NiZn5 (space group P-62m)
functional: r2SCAN+rVV10, with independent particles
365 nm k value of the film: 3.55
index of refraction of the film at 365 nm: 2.04

Mg2Ni5B4 (space group C2/m)
functional: r2SCAN, with independent particles
365 nm k value of the film: 2.27
index of refraction of the film at 365 nm: 1.94

orthorhombic Zr3Mn4Si4 (space group Immm, orthorhombic)
functional: r2SCAN, with independent particles
365 nm k value of the film: 2.45
index of refraction of the film at 365 nm: 2.79

orthorhombic Sc3Ni3Zn (space group Cmcm, orthorhombic)
functional: r2SCAN, with independent particles
365 nm k value of the film: 2.67
index of refraction of the film at 365 nm: 2.19

hexagonal PmSe (space group P63/mmc, hexagonal)
functional: r2SCAN+rVV10, with independent particles
365 nm k value of the film: 0.60
index of refraction of the film at 365 nm: 2.34

rhombohedral Sc3TaZn3 (space group R3m, rhombohedral)
functional: r2SCAN, with independent particles
365 nm k value of the film: 2.29
index of refraction of the film at 365 nm: 2.15

tetragonal Mg4CuIn3 (space group P4/mmm, tetragonal)
functional: r2SCAN, with independent particles
365 nm k value of the film: 3.64
index of refraction of the film at 365 nm: 0.76